* BaSrHfZrO6 (Pmmm): PBEsol unit cell volume (10 atoms) 142.3 Å³
* NaBeAs (P63/mmc): PBE unit cell volume (6 atoms) 114.8 Å³
* L10 NiCu (P4/mmm): revPBE unit cell volume 23.20 Å³, number of atoms in the cell 2
* barium strontium chloride (BaSrCl$_{4}$) (P4/mmm): PET-OMAD-S (machine-learned potential) unit cell volume 177.4 Å³, number of formula units Z 1
* tantalum niobium carbide (TaNb$_{3}$C$_{4}$) (Pm$\bar{3}$m): PBEsol unit cell volume 87.96 Å³, number of formula units Z 1
* In7P4As3 (Cm): PBEsol+D3(BJ) unit cell volume (Z = 2) 732.6 Å³, volume per atom 26.16 Å³
* YNi9In2 (P4/mbm): r2SCAN unit cell volume 321.4 Å³, number of atoms in the cell 24
* Pb$_{3}$S$_{2}$Te (C2/c): PBEsol unit cell volume 677.1 Å³, number of atoms in the cell 24, volume per atom 28.21 Å³
* Bi2ZnZrO6 (Cc): r²SCAN+rVV10 unit cell volume 545.6 Å³, number of atoms in the cell 40
* lithium calcium aluminum nitride (LiCaAlN$_{2}$) (Pmc2$_{1}$): r2SCAN unit cell volume 221.2 Å³, number of formula units Z 4
* Ga$_{2}$CdHg$_{3}$Ag$_{2}$S$_{8}$ (P1): HSE06 unit cell volume 381.0 Å³, number of formula units Z 1
* 2H-WS2 (P63/mmc): r²SCAN+D3(BJ) unit cell volume (6 atoms) 107.8 Å³
* h-W$_{2}$N$_{3}$: r2SCAN unit cell volume (10 atoms) 115.3 Å³
* Sn$_{4}$Se$_{3}$SC$_{4}$N$_{4}$F$_{4}$ (Pm): r²SCAN+rVV10 unit cell volume 402.6 Å³, number of formula units Z 1, volume per atom 20.13 Å³
* In$_{5}$O$_{6}$HCl$_{4}$ (P2$_{1}$/m): optB86b-vdW unit cell volume (Z = 2) 568.0 Å³
* Ba-Pt compound BaPt (P6$_{3}$/mmc): r2SCAN unit cell volume (4 atoms) 122.0 Å³
* Li2RuF (R-3m): r2SCAN unit cell volume (hexagonal axes, Z = 3) 128.5 Å³
* zinc mercury cadmium telluride (ZnHg$_{3}$Cd$_{4}$Te$_{8}$) (C2): Stillinger-Weber (force field) unit cell volume 1060 Å³, number of formula units Z 2
* lutetium scandium aluminum oxide (Lu$_{2}$ScAlO$_{6}$) (I4/m): MACE-MPA-0 (machine-learned potential) unit cell volume 221.9 Å³, number of atoms in the cell 20, volume per atom 11.09 Å³
* Mg-Pt-Zn compound Mg$_{3}$Pt$_{4}$Zn (I4/mmm): PET-OMAD-S (machine-learned potential) unit cell volume 239.0 Å³, number of formula units Z 2, volume per atom 14.94 Å³
* Au-Zr compound AuZr$_{2}$ (I4/mmm): MACE-MPA-0 (machine-learned potential) unit cell volume 126.6 Å³, number of formula units Z 2, volume per atom 21.11 Å³
* HoPS (Pnma): r2SCAN unit cell volume (Z = 8) 469.4 Å³
* indium niobium oxide (InNb$_{3}$O$_{9}$) (Pmc2$_{1}$): r2SCAN unit cell volume 333.3 Å³, number of atoms in the cell 26
* Zn$_{2}$CdSTe$_{2}$ (C222): PBEsol unit cell volume 287.4 Å³, number of formula units Z 2, volume per atom 23.95 Å³